Computed values

Crystal  Symmetry  Method  ΔHf [eV per atom]
Sc2W2AlC2N  P63/mmc  DFT-r2SCAN  -0.80